{"formula": "sulfur dioxide", "sg": "Aea2", "xc": "r2SCAN + SOC", "spin splitting of the valence band [meV]": 0.00, "conduction band spin-splitting energy [meV]": 0.00}